DFT results

[r2SCAN+rVV10] Ba3Se2S (Immm), T = 600 K: ω at 50% κ_ph accumulation = 44 cm-1, ω at 90% κ_ph accumulation = 88 cm-1
[r2SCAN+U] MnVP2O7 (C2), T = 300 K: ω at 50% κ_ph accumulation = 87 cm-1, ω at 90% κ_ph accumulation = 311 cm-1
[r2SCAN meta-GGA] CaBiO2Cl (P21/m), T = 300 K: ω at 50% κ_ph accumulation = 43 cm-1, ω at 90% κ_ph accumulation = 276 cm-1
[r2SCAN meta-GGA] KMnP (P4/nmm), at 600 K: ω at 50% κ_ph accumulation = 63 cm-1, ω at 90% κ_ph accumulation = 125 cm-1
[r2SCAN meta-GGA] LiSr2Be(B2O5)(BO3) (P21/c), T = 300 K: ω at 50% κ_ph accumulation = 41 cm-1, ω at 90% κ_ph accumulation = 211 cm-1
[r2SCAN+rVV10] K3VS4 (Pnma), T = 300 K: ω at 50% κ_ph accumulation = 41 cm-1, ω at 90% κ_ph accumulation = 113 cm-1
[r2SCAN+U] Y2FeSbO7 (Imma), T = 300 K: ω at 50% κ_ph accumulation = 76 cm-1, ω at 90% κ_ph accumulation = 304 cm-1
[r2SCAN meta-GGA] L12 Cu3Al (Pm-3m), T = 300 K: ω at 50% κ_ph accumulation = 93 cm-1, ω at 90% κ_ph accumulation = 162 cm-1
[r2SCAN meta-GGA] CaMg6ZnO8 (P4/mmm), at 600 K: ω at 50% κ_ph accumulation = 71 cm-1, ω at 90% κ_ph accumulation = 357 cm-1
[r2SCAN+rVV10] Sr2CaSe3 (Immm), T = 300 K: ω at 50% κ_ph accumulation = 67 cm-1, ω at 90% κ_ph accumulation = 120 cm-1
[r2SCAN meta-GGA] LaRh2O6 (P-31m), T = 300 K: ω at 50% κ_ph accumulation = 76 cm-1, ω at 90% κ_ph accumulation = 278 cm-1
[r2SCAN+U] FeVAsO6 (P42nm), T = 600 K: ω at 50% κ_ph accumulation = 101 cm-1, ω at 90% κ_ph accumulation = 274 cm-1
[r2SCAN meta-GGA] α-PrB3O6, T = 300 K: ω at 50% κ_ph accumulation = 85 cm-1, ω at 90% κ_ph accumulation = 600 cm-1
[r2SCAN meta-GGA] NaInGe2O6 (C2/c), at 600 K: ω at 50% κ_ph accumulation = 54 cm-1, ω at 90% κ_ph accumulation = 227 cm-1
[r2SCAN+U] MnSe2O5 (Pbcn), T = 300 K: ω at 50% κ_ph accumulation = 42 cm-1, ω at 90% κ_ph accumulation = 159 cm-1
[r2SCAN meta-GGA] Au2O3 (Fdd2), T = 600 K: ω at 50% κ_ph accumulation = 60 cm-1, ω at 90% κ_ph accumulation = 131 cm-1
[r2SCAN meta-GGA] Mg2SnF6 (P-31m), T = 300 K: ω at 50% κ_ph accumulation = 75 cm-1, ω at 90% κ_ph accumulation = 289 cm-1
[r2SCAN+rVV10] Ba2SiTe2S2 (P21/m), T = 300 K: ω at 50% κ_ph accumulation = 31 cm-1, ω at 90% κ_ph accumulation = 71 cm-1
[r2SCAN meta-GGA] CuGe2P3 (Cc), at 300 K: ω at 50% κ_ph accumulation = 64 cm-1, ω at 90% κ_ph accumulation = 105 cm-1
[r2SCAN meta-GGA] Bi3(TeO6)(BO3) (P63), T = 600 K: ω at 50% κ_ph accumulation = 34 cm-1, ω at 90% κ_ph accumulation = 149 cm-1
[r2SCAN meta-GGA] Ca3PtO6 (R-3), T = 300 K: ω at 50% κ_ph accumulation = 56 cm-1, ω at 90% κ_ph accumulation = 130 cm-1
[r2SCAN meta-GGA] Ga4Al2O9 (P-3c1), T = 300 K: ω at 50% κ_ph accumulation = 95 cm-1, ω at 90% κ_ph accumulation = 177 cm-1
[r2SCAN meta-GGA] ZnP3 (Pmmn), T = 300 K: ω at 50% κ_ph accumulation = 63 cm-1, ω at 90% κ_ph accumulation = 150 cm-1
[r2SCAN meta-GGA] CuGaSeS (I212121), at 600 K: ω at 50% κ_ph accumulation = 35 cm-1, ω at 90% κ_ph accumulation = 65 cm-1